Simulation summary

* La2CoPtO6 in R-3: r2SCAN+U EFG tensor eigenvalue V_zz for La 13.0 ×10²¹ V/m², EFG asymmetry parameter η at the La site 0.00, magnitude of the La quadrupole coupling constant 64.9 MHz, max. NQR freq. (La) 13.9 MHz, EFG tensor eigenvalue V_zz for Co 9.06 ×10²¹ V/m², EFG asymmetry parameter η at the Co site 0.01
* hexagonal Mg2Zr2GaAl in P-6m2: r2SCAN EFG tensor eigenvalue V_zz for Zr -13.4 ×10²¹ V/m², EFG asymmetry parameter η at the Zr site 0.00, magnitude of the Zr quadrupole coupling constant 57.0 MHz, max. NQR freq. (Zr) 17.1 MHz, EFG tensor eigenvalue V_zz for Ga 2.95 ×10²¹ V/m², EFG asymmetry parameter η at the Ga site 0.00
* monoclinic Bi6MgO8(SO4)2 in C2, N_{O}, 4c position, (x, y, z) = (0.12, 0.68, 0.17), growth chemical potentials minimizing the defect's E_form: r2SCAN with HSE06 band edges formation energy ΔE_f with the Fermi level at the center of the bandgap 2.71 eV
* tetragonal AgCuIn2Se4 in I-4: PET-OMAD-S (machine-learned potential) lowest zone-centre optic mode frequency (negative when imaginary) 33.69 cm-1
* tetragonal La2Cd2AsPO2 in P4mm: r2SCAN hole effective mass in the ab plane 0.35 m_e, hole effective mass along [001] 1.7 m_e
* monoclinic cobalt metavanadate: r2SCAN+U pressure coefficient dω/dp of the highest optical phonon -11.8 cm-1/GPa, Grueneisen coefficient of the highest-lying vibrational mode -0.40, K_0 32 GPa
* trigonal Li3LuP2 in P-3m1: r2SCAN electron DOS effective mass 0.95 m_e, conduction-band effective DOS at 300 K 2.3e+19 per cm³, gap to the next-higher conduction band 2.25 eV, hole effective mass 0.36 m_e, hole density-of-states effective mass 0.54 m_e, effective density of states in the valence band at 300 K 9.8e+18 per cm³
* rhombohedral SrCa2Cu2Ge2 in R-3m: r2SCAN EFG tensor eigenvalue V_zz for Ge 4.66 ×10²¹ V/m², EFG asymmetry parameter η at the Ge site 0.00, magnitude of the Ge quadrupole coupling constant 22.1 MHz, max. NQR freq. (Ge) 3.68 MHz
* triclinic Ba2Mn2TiSi2O9(PO4) in P-1: r2SCAN+U bulk/shear modulus ratio 2.07, longitudinal wave velocity 5.60 km s⁻¹, shear sound velocity 3.04 km s⁻¹, average acoustic velocity 3.39 km s⁻¹, T_D 426 K, minimum phonon thermal conductivity 1.2 W m-1 K-1
* orthorhombic Ca2YGaTe5 in Cmc2_1: r2SCAN+rVV10 EFG tensor eigenvalue V_zz for Y -1.09 ×10²¹ V/m², EFG asymmetry parameter η at the Y site 0.43, EFG tensor eigenvalue V_zz for Ga -3.78 ×10²¹ V/m², EFG asymmetry parameter η at the Ga site 0.56, magnitude of the Ga quadrupole coupling constant 15.6 MHz, max. NQR freq. (Ga) 8.21 MHz
* triclinic CuVP2S6 in P1: r2SCAN+rVV10 bulk/shear modulus ratio 1.68, longitudinal wave velocity 4.61 km s⁻¹, shear sound velocity 2.66 km s⁻¹, average acoustic velocity 2.95 km s⁻¹, T_D 324 K, minimum phonon thermal conductivity 0.75 W m-1 K-1
* rhombohedral Cs3PS3 in R3m, +1.5% [1-100] uniaxial strain: PBEsol lowest zone-centre optic mode frequency (negative when imaginary) 40.41 cm-1, relative permittivity ε_r (electronic contribution, averaged over directions) 4.155, orientationally averaged refractive index in the long-wavelength limit 2.038
* La4FeOS6 in Cm: r2SCAN one-dimensional r.m.s. amplitude of vibration of lanthanum atoms at 298 K 0.107 Å, one-dimensional r.m.s. amplitude of vibration of iron atoms at 298 K 0.112 Å, one-dimensional r.m.s. amplitude of vibration of oxygen atoms at 298 K 0.093 Å, one-dimensional r.m.s. amplitude of vibration of sulfur atoms at 298 K 0.109 Å
* monoclinic CuCrHfS4 in Cm: r2SCAN shifted to the HSE06 gap zero-frequency electronic refractive index 2.93, high-frequency dielectric constant 8.57, RI at 589 nm 3.83, long-wavelength birefringence 0.195, Δn at 589 nm 0.782, photon energy hν at the 1 per micron onset of direct absorption 2.04 eV
* monoclinic NaMnBO3 in C2/c: HSE06 theoretical VBM–CBM gap 4.3 eV
* Ag contact to InAs(001): r2SCAN with HSE06 band edges (remark: this method failed a lab check: a barrier's change between two contacts on one III–V crystal; this method failed a lab check: a barrier's change between two nitrides or other such compounds on Si or Ge) Φ_Bn -0.36 eV, Φ_Bp 0.61 eV
* tetragonal CaMg12 in I4/mmm: r2SCAN elastic constant C11 78.7 GPa, elastic constant C12 12.1 GPa, elastic constant C13 20.4 GPa, elastic constant C33 66.3 GPa, elastic constant C44 23.7 GPa, elastic constant C66 20.3 GPa
* monoclinic Ge3Se4 in C2/m: r2SCAN volume-normalized absorption cross section of a small nanosphere in water (400–700 nm) 8.6 μm²/μm³, volume-normalized absorption cross section of a small nanosphere in water (700–1350 nm) 7.4 μm²/μm³
* monoclinic CuN4H12I4 in C2/m: r2SCAN+U+rVV10 average QTAIM charge of Cu 1.06 e, average QTAIM charge of N -1.15 e, average QTAIM charge of H 0.41 e, average QTAIM charge of I -0.36 e
* rhombohedral SrCa2YAu4 in R-3m: r2SCAN theoretical band gap including spin-orbit coupling 0.00 eV
* hexagonal YRu2Cd3 in P6/mmm, 15 GPa: HSE06 theoretical VBM–CBM gap 0.0 eV
* NiB in Cmcm: r2SCAN Ni-projected mean phonon frequency 214 cm-1, B-projected mean phonon frequency 558 cm-1
* orthorhombic TaCrAl in Amm2: r2SCAN average QTAIM charge of Ta 0.44 e, average QTAIM charge of Cr -0.95 e
* Mn6OF11 in Amm2: r2SCAN+U E_f -2.8 eV per atom
* hexagonal Fe2Ni7 in P-62m: r2SCAN D(E_F) 0.80 per eV per atom
* monoclinic Co9AgCu2 in C2/m, Mn_{Cu}, 1 out of 8: r2SCAN lattice parameter a 5.197 Å, b-axis lattice constant 5.197 Å, unit-cell edge length c 10.66 Å, average distance from the dopant site to its 12 nearest neighbors 2.545 Å, lattice volume change on a per-atom basis 0.338 %
* Zn2FeWO6 in P21/c: r2SCAN+U EFG tensor eigenvalue V_zz for W 21.8 ×10²¹ V/m², EFG asymmetry parameter η at the W site 0.83
* monoclinic LiBa2AlS4 in P2_1/m, n-type carriers: r2SCAN with spin–orbit coupling peak thermoelectric power factor per relaxation time at 300 K 3.3 ×10¹⁰ W/(m K² s), peak thermoelectric power factor per relaxation time at 600 K 9.2 ×10¹⁰ W/(m K² s), peak thermoelectric power factor per relaxation time at 900 K 17 ×10¹⁰ W/(m K² s)
* melt-quenched amorphous Co80P12W8: r2SCAN (remark: a learned potential made the glass; some cells are partly ordered) ρ 9.68 g/cm^3
* P63mc GaN(10-10) on R-3m B(01-12): r2SCAN+rVV10 work of interfacial separation 2.85 J/m2, shortest distance across the interface 1.48 Å, interface dipole -0.751 eV
* monoclinic Sr3Zn2Bi4 in C2/m: r2SCAN+rVV10 real part of the dielectric function at 633 nm 19, imaginary part of the dielectric function at 633 nm 11
* CdZnTe2 in P-4m2: r2SCAN+rVV10 cell volume per atom 31 Å³/atom